compound	symmetry	theory	effective mass of electrons [m0]
CoRuAsO₆	P-31c	r²SCAN+U	2.30